First-principles data

ZnMg₂P₂ [P3m1, No. 156] | ensemble Monte Carlo (on r2SCAN's valleys corrected by HSE06) (remark: with couplings borrowed from higher states) | electron drift velocity vd at E = 100 kV/cm 1.15 10⁷ cm/s
HfLaGe₃ [P6₃/mmc, No. 194] | DFT-r2SCAN | electronic density of states at the Fermi level N(EF) 0.23 per eV per atom
Na3Sc3UTe8 [R-3m] | r2SCAN+rVV10 | effective mass of electrons 3.40 m_e
Ba₃GeI₂ [Fddd, No. 70] | r2SCAN+rVV10 | energy above the hull (EAH) 0.0 meV per atom | cohesive energy of the solid 3.72 eV per atom | mass density 4.71 g/cc | SOC-corrected formation energy -1.433 eV per atom
ScRhIrSi2 [I-4m2] | DFT-r2SCAN | bulk modulus 188 GPa
Sn₃AlAg₁₂ [P4/mmm, No. 123] | DFT-r2SCAN | N(EF) with SOC 0.29 per eV per atom
MoNb₄ [I4/m, No. 87], +1% isotropic strain within the (001) plane | PET-OMAD-S (machine-learned potential) (remark: without LO-TO splitting) | ω_max(Γ) 209 cm-1
C₁₁H₁₀N₂O [Cc, No. 9] | r2SCAN+rVV10 | bulk modulus 14 GPa